compound & space group & system & theory & remark & O vacancy migration barrier along the lowest-energy path [eV] \\
\hline
rhombohedral TiVO$_{3}$ & #148 & ion: O, by: vacancy, directions: 1 & r2SCAN+U (on a learned potential's structures, which DFT didn't relax again where its forces were small, with any size correction from that potential's own relaxations) & here with no correction for the supercell's size & 1.25 \\